{"compound": "Lu₂O₂ICl", "space_group": "P4/nmm", "method": "rev-vdW-DF2", "unit-cell volume [Å³]": 232.6, "number of formula units Z": 2}
{"compound": "RuAl", "space_group": "P3m1", "method": "PBE", "unit-cell volume [Å³]": 58.10, "number of formula units Z": 2, "volume per atom [Å³]": 14.53}
{"compound": "ZnGeAsSb", "space_group": "Cc", "method": "HSE06", "unit-cell volume (16 atoms) [Å³]": 409.1}
{"compound": "TaSbO5", "space_group": "I4mm", "method": "PBEsol", "unit-cell volume [Å³]": 259.9, "number of formula units Z": 2}
{"compound": "Sm₂TiAlO₆", "space_group": "R3̄", "method": "SevenNet-0 (machine-learned potential)", "unit-cell volume (hexagonal axes) [Å³]": 341.7, "number of atoms in the cell": 30}
{"compound": "Lu₂GeO₅", "space_group": "C2/c", "method": "r²SCAN", "unit-cell volume (Z = 8) [Å³]": 864.0}
{"compound": "Mo2NiRu", "space_group": "P4/mmm", "method": "r²SCAN", "unit-cell volume [Å³]": 54.84, "number of formula units Z": 1, "volume per atom [Å³]": 13.71}
{"compound": "marcasite-type OsSb₂", "method": "AM05", "unit-cell volume [Å³]": 127.0, "number of atoms in the cell": 6}